* aragonite (calcium carbonate): r2SCAN+D3 unit cell volume (20 atoms) 221.2 Å³
* RbPF6 [R-3]: r2SCAN0 unit-cell volume (hexagonal axes) 336.5 Å³, number of atoms in the cell 24, volume per atom 14.02 Å³